{"formula": "GaP(110) deposited on CeO₂(110)", "xc": "r2SCAN+rVV10 with HSE06 band edges", "band offset VBM(film) − VBM(substrate) [eV]": 2.58, "band offset CBM(film) − CBM(substrate) [eV]": 1.32}
{"formula": "Ag₅Ga", "sg": "C2/m, monoclinic", "xc": "DFT (r2SCAN)", "Ag 4d contribution to N(EF) in states per eV per Ag atom": 0.048, "Ga 4s contribution to N(EF) in states per eV per Ga atom": 0.14, "Ga 4p contribution to N(EF) in states per eV per Ga atom": 0.54}
{"formula": "InBr₃", "sg": "C2/m, monoclinic", "case": "holes", "xc": "r2SCAN+SOC", "Seebeck coefficient S at T = 600 K and doping concentration 1e+18 cm⁻³ [μV K⁻¹]": 789, "Seebeck coefficient S at T = 600 K and doping concentration 1e+19 cm⁻³ [μV K⁻¹]": 591, "Seebeck coefficient S at T = 600 K and doping concentration 1e+20 cm⁻³ [μV K⁻¹]": 393, "Seebeck coefficient S at T = 600 K and doping concentration 1e+21 cm⁻³ [μV K⁻¹]": 198}
{"formula": "Fr₂TlGaCl₆", "sg": "Fm3̄m, cubic", "xc": "r2SCAN+rVV10", "mean atoms-in-molecules (AIM) basin volume for Fr [Å³]": 43.3, "mean atoms-in-molecules (AIM) basin volume for Tl [Å³]": 28.2, "mean atoms-in-molecules (AIM) basin volume for Ga [Å³]": 9.1, "mean atoms-in-molecules (AIM) basin volume for Cl [Å³]": 31.1}
{"formula": "Cs2Ag2HfTe4", "sg": "C222", "xc": "r2SCAN+rVV10", "distance to the convex hull [meV per atom]": 0.0, "cohesive energy [eV atom⁻¹]": 3.64, "mass density [g/cm^3]": 5.99, "formation enthalpy with spin-orbit coupling [eV atom⁻¹]": -0.904}
{"formula": "RbFeS₂", "sg": "C2/c, monoclinic", "case": "for T = 600 K", "xc": "r2SCAN+rVV10", "cutoff frequency for 50% of the phonon heat transport in 100 nm grains [cm^-1]": 62, "cutoff frequency for 90% of the phonon heat transport in 100 nm grains [cm^-1]": 216}
{"formula": "BaSi2O5", "sg": "Pnma", "xc": "an estimate of Ce³⁺'s light (r2SCAN+U ΔSCF and a learned potential's force constants, scaled to measurement)", "est. Ce(III) 5d-to-4f transition energy in emission [eV]": 3.89}
{"formula": "Li₄RaP₂", "sg": "R3̄m, rhombohedral", "xc": "DFT (r2SCAN)", "valence-band separation Ev1 − Ev2 [eV]": 0.00}
{"formula": "Ba2Mg3Si4", "sg": "C2/m", "xc": "DFT (r2SCAN)", "barium 5p occupation number per atom": 6.0, "centre of gravity of the occupied Ba 5p states with respect to the Fermi energy [eV]": -13.95, "silicon 3p occupation number per atom": 3.8, "centre of gravity of the occupied Si 3p states with respect to the Fermi energy [eV]": -2.82}
{"formula": "Ca₂InSn", "sg": "P4/mmm, tetragonal", "xc": "DFT (r2SCAN)", "Ca 3d contribution to N(EF) in states per eV per Ca atom": 0.28, "In 5s contribution to N(EF) in states per eV per In atom": 0.075, "In 5p contribution to N(EF) in states per eV per In atom": 0.55, "Sn 5s contribution to N(EF) in states per eV per Sn atom": 0.055, "Sn 5p contribution to N(EF) in states per eV per Sn atom": 0.47}
{"formula": "La₃YO₆", "sg": "Ia3̄, cubic", "case": "Mg_La, in the growth limit that most favours this defect", "xc": "r2SCAN with HSE06 band edges", "E_form at the VBM (q = +1) [eV]": 1.83, "E_form at the VBM (q = 0) [eV]": 2.82, "E_form at the VBM (q = -1) [eV]": 3.91}
{"formula": "Y₂CuN", "sg": "Cmcm, orthorhombic", "xc": "DFT (r2SCAN)", "remark": "metallic, and in good metals electrons carry most of the heat", "B/G": 2.03, "speed of longitudinal sound waves [km s⁻¹]": 5.27, "shear-wave speed cs [km s⁻¹]": 2.87, "average speed of sound [km s⁻¹]": 3.20, "characteristic Debye temperature Θ [K]": 364, "minimum lattice thermal conductivity [W/m-K]": 0.89}
{"formula": "half-Heusler ScPtSb", "sg": "F-43m", "xc": "r2SCAN+rVV10", "modulus of rigidity (G) [GPa]": 62, "Young's modulus [GPa]": 159}
{"formula": "Ni₆AgAu", "sg": "P4/mmm, tetragonal", "case": "ferromagnetic", "xc": "WC", "magnetic moment per atom [μB/atom]": 0.41}
{"formula": "Sc₆TaO₁₂", "sg": "R3̄, rhombohedral", "xc": "SevenNet-l3i5 (machine-learned potential)", "remark": "without LO-TO splitting", "highest phonon wavenumber at q = 0 (without LO–TO splitting) [cm^-1]": 739}
{"formula": "NiTcSi₁₄N₃₂", "sg": "P1̄, triclinic", "xc": "DFT (r2SCAN)", "magnetic moment per atom [μB/atom]": 0.00}